Crystal; Space group; System; Method; Remark; Result
Pb₃AtBr₅; C2/m; -; r2SCAN+rVV10; -; "number of electrons in occupied 6s states per Pb atom 2.0; Pb 6s-band center vs. VBM (occupied states) -6.93 eV; number of electrons in occupied 6p states per Pb atom 1.4; number of electrons in occupied 6p states per At atom 5.2; At 6p-band center vs. VBM (occupied states) -1.10 eV; number of electrons in occupied 4p states per Br atom 5.4"
double perovskite Ca₂CoReO₆; -; -; r2SCAN+U shifted to the HSE06 gap; -; "long-wavelength limit of the optical refractive index n_∞ 2.66; clamped-ion dielectric permittivity ε(∞) 7.05; real refractive index (589 nm) 1.83; birefringence Δn at long wavelengths 0.354; 589 nm birefringence 0.570; photon energy hν at the 1 per micron onset of direct absorption 1.19 eV"
Rb₃MnH₈; P6₃mc; -; r²SCAN; -; "modulus of the manganese nuclear quadrupole coupling e²Qq/h 22.9 MHz; highest zero-field quadrupole resonance frequency of the Mn nuclei 6.87 MHz"
perovskite YScO₃ (001) on top of hexagonal Si₃N₄ (101̄0); -; -; r2SCAN+rVV10; -; "interface separation energy 2.19 J/m²; closest atomic contact across the interface 1.68 angstrom; interface dipole barrier -2.70 eV"
quartz (silica); P3₂21; fluorine substituting for oxygen next to boron substituting for silicon; HSE06; B_Si–F_O(-2) has rearranged away from the named sites; binding energy for B_Si′ + F_O′ ⇌ (B_Si–F_O)′′ (positive means attraction) -0.91 eV
LuFe₄B; P6/mmm; -; r²SCAN; -; "rigidity modulus 93 GPa; modulus of elasticity in tension 235 GPa"
cubic MgPd (111) on top of InSe (0001) [P6̄m2]; -; -; r2SCAN+rVV10; -; "closest atomic contact across the interface 2.57 angstrom; interface dipole barrier -0.08 eV"
K3Sn2Br7; I4/mmm; -; r2SCAN+rVV10; -; "electric field gradient V_zz at Sn -2.02 ×10²¹ V/m²; Sn-site field-gradient asymmetry parameter 0.00"